Calculated properties

Within HSE06 + SOC, the InAs0.3125P0.6875/InAs heterojunction, coherently strained to (110)-oriented InAs is found to have a barrier height for electrons going from InAs0.3125P0.6875 to InAs of -0.181 eV, a barrier height for holes going from InAs0.3125P0.6875 to InAs of -0.189 eV, a calculated bandgap of InAs0.3125P0.6875 of 0.671 eV and a calculated bandgap of InAs of 0.300 eV. InAs0.875P0.125/InAs0.125P0.875 on GaSb(001) was studied in HSE06 + SOC, where its barrier height for electrons going from InAs0.875P0.125 to InAs0.125P0.875 equals 0.353 eV, its barrier height for holes going from InAs0.875P0.125 to InAs0.125P0.875 equals 0.161 eV, its calculated bandgap of InAs0.875P0.125 equals 0.344 eV and its calculated bandgap of InAs0.125P0.875 equals 0.858 eV. Within a dielectric-dependent hybrid + SOC, the β-Ga2O3/β-Al0.75In0.5Ga0.75O3 heterojunction, coherently strained to (010)-oriented β-Ga2O3 is found to have a barrier height for electrons going from β-Ga2O3 to β-Al0.75In0.5Ga0.75O3 of -0.027 eV, a calculated bandgap of β-Ga2O3 of 5.041 eV and a calculated bandgap of β-Al0.75In0.5Ga0.75O3 of 4.960 eV. Si0.78125Ge0.21875/Si on Si(001) was studied in HSE06 + SOC, where its barrier height for electrons going from Si0.78125Ge0.21875 to Si equals -0.064 eV, its barrier height for holes going from Si0.78125Ge0.21875 to Si equals 0.231 eV, its calculated bandgap of Si0.78125Ge0.21875 equals 0.956 eV and its calculated bandgap of Si equals 1.123 eV. Within a dielectric-dependent hybrid + SOC, the β-Ga2O3/β-Al0.25Ga1.75O3 heterojunction, coherently strained to (010)-oriented β-Al0.75Ga1.25O3 is found to have a barrier height for electrons going from β-Ga2O3 to β-Al0.25Ga1.75O3 of 0.245 eV, a calculated bandgap of β-Ga2O3 of 5.20 eV and a calculated bandgap of β-Al0.25Ga1.75O3 of 5.42 eV. Within HSE06 + SOC, MgS0.0625Se0.9375/Hg0.25Cd0.75S on MgS0.0625Se0.9375(001) is found to have a barrier height for electrons going from MgS0.0625Se0.9375 to Hg0.25Cd0.75S of -1.520 eV, a barrier height for holes going from MgS0.0625Se0.9375 to Hg0.25Cd0.75S of -0.452 eV, a calculated bandgap of MgS0.0625Se0.9375 of 3.546 eV and a calculated bandgap of Hg0.25Cd0.75S of 1.573 eV. Within HSE06 + SOC, Al0.0625Ga0.9375As/AlAs on GaAs(001) is found to have a barrier height for electrons going from Al0.0625Ga0.9375As to AlAs of 0.0482 eV, a barrier height for holes going from Al0.0625Ga0.9375As to AlAs of 0.550 eV, a calculated bandgap of Al0.0625Ga0.9375As of 1.37 eV and a calculated bandgap of AlAs of 1.97 eV. Within HSE06 + SOC, the In0.625Al0.25Ga0.125As/GaAs0.5Sb0.5 heterojunction, coherently strained to (001)-oriented InP is found to have a barrier height for electrons going from In0.625Al0.25Ga0.125As to GaAs0.5Sb0.5 of 0.304 eV, a barrier height for holes going from In0.625Al0.25Ga0.125As to GaAs0.5Sb0.5 of -0.487 eV, a calculated bandgap of In0.625Al0.25Ga0.125As of 0.924 eV and a calculated bandgap of GaAs0.5Sb0.5 of 0.741 eV. Within HSE06 + SOC, the Si0.53125Ge0.46875/Si heterojunction, coherently strained to (110)-oriented Si0.75Ge0.25 is found to have a barrier height for electrons going from Si0.53125Ge0.46875 to Si of -0.213 eV, a barrier height for holes going from Si0.53125Ge0.46875 to Si of 0.384 eV, a calculated bandgap of Si0.53125Ge0.46875 of 0.882 eV and a calculated bandgap of Si of 1.052 eV. Within HSE06 + SOC, the In0.5Ga0.5As/In0.25Al0.3125Ga0.4375As heterojunction, coherently strained to (001)-oriented In0.375Ga0.625As is found to have a barrier height for electrons going from In0.5Ga0.5As to In0.25Al0.3125Ga0.4375As of 0.398 eV, a barrier height for holes going from In0.5Ga0.5As to In0.25Al0.3125Ga0.4375As of 0.162 eV, a calculated bandgap of In0.5Ga0.5As of 0.708 eV and a calculated bandgap of In0.25Al0.3125Ga0.4375As of 1.27 eV. the Al0.1875Ga0.8125As/In0.3125Ga0.6875P heterojunction, coherently strained to (001)-oriented GaAs was studied in HSE06 + SOC, where its barrier height for electrons going from Al0.1875Ga0.8125As to In0.3125Ga0.6875P equals 0.135 eV, its barrier height for holes going from Al0.1875Ga0.8125As to In0.3125Ga0.6875P equals 0.291 eV, its calculated bandgap of Al0.1875Ga0.8125As equals 1.534 eV and its calculated bandgap of In0.3125Ga0.6875P equals 1.960 eV. Within HSE06 + SOC, the Si0.6875Ge0.3125/Si0.375Ge0.5Sn0.125 heterojunction, coherently strained to (001)-oriented Si0.25Ge0.75 is found to have a barrier height for electrons going from Si0.6875Ge0.3125 to Si0.375Ge0.5Sn0.125 of 0.353 eV, a barrier height for holes going from Si0.6875Ge0.3125 to Si0.375Ge0.5Sn0.125 of -0.391 eV, a calculated bandgap of Si0.6875Ge0.3125 of 0.730 eV and a calculated bandgap of Si0.375Ge0.5Sn0.125 of 0.693 eV. Within HSE06 + SOC, the In0.3125Al0.6875As0.6875P0.1875Sb0.125/InAs0.375P0.625 heterojunction, coherently strained to (001)-oriented In0.5625Al0.4375As is found to have a barrier height for electrons going from In0.3125Al0.6875As0.6875P0.1875Sb0.125 to InAs0.375P0.625 of -0.711 eV, a barrier height for holes going from In0.3125Al0.6875As0.6875P0.1875Sb0.125 to InAs0.375P0.625 of 0.0567 eV, a calculated bandgap of In0.3125Al0.6875As0.6875P0.1875Sb0.125 of 1.61 eV and a calculated bandgap of InAs0.375P0.625 of 0.953 eV. the GaP/AlAs0.125P0.875 heterojunction, coherently strained to (001)-oriented GaP was studied in HSE06 + SOC, where its barrier height for electrons going from GaP to AlAs0.125P0.875 equals -0.616 eV, its barrier height for holes going from GaP to AlAs0.125P0.875 equals 0.472 eV, its calculated bandgap of GaP equals 2.22 eV and its calculated bandgap of AlAs0.125P0.875 equals 2.07 eV. Within HSE06 + SOC, InAs/In0.1875Ga0.8125Sb on InAs(001) is found to have a barrier height for electrons going from InAs to In0.1875Ga0.8125Sb of 0.811 eV, a barrier height for holes going from InAs to In0.1875Ga0.8125Sb of -0.672 eV, a calculated bandgap of InAs of 0.300 eV and a calculated bandgap of In0.1875Ga0.8125Sb of 0.439 eV. Within HSE06 + SOC, the In0.875Al0.125As/In0.125Al0.875As heterojunction, coherently strained to (110)-oriented InP is found to have a barrier height for electrons going from In0.875Al0.125As to In0.125Al0.875As of 0.756 eV, a barrier height for holes going from In0.875Al0.125As to In0.125Al0.875As of 0.429 eV, a calculated bandgap of In0.875Al0.125As of 0.625 eV and a calculated bandgap of In0.125Al0.875As of 1.81 eV.